r2SCAN predicts that Ag5PS4Cl2 (Amm2) has a magnetic moment of 0.00 μB/formula unit.
r2SCAN+rVV10 predicts that trigonal Sr3Mn2ZnP4 (P3m1, #156) has a magnetic moment of 0.00 μB/formula unit.
r2SCAN gives orthorhombic NaTaN2 (Pna2_1, #33) a magnetic moment of 0.00 μB/formula unit.
r2SCAN+U predicts that monoclinic Bi2CoPdO5 (P2/m, #10) has a magnetic moment of 0.00 μB/formula unit.